Simulation summary

When In4Te in #114 is calculated with PET-OMat-S (machine-learned potential), the volume of the unit cell (10 atoms) is 299.5 Å³. We ran hybrid DFT (HSE06) on RuV2O5 in P-1 and found that its volume of the unit cell (32 atoms) is 319.4 Å³.